First-principles data

Y₆RhCu₅ intermetallic (space group Cmmm) by DFT-r2SCAN => hyperbolic bandwidth 0.00 eV, average interband dielectric loss factor ε″ over the 800–2500 nm band 26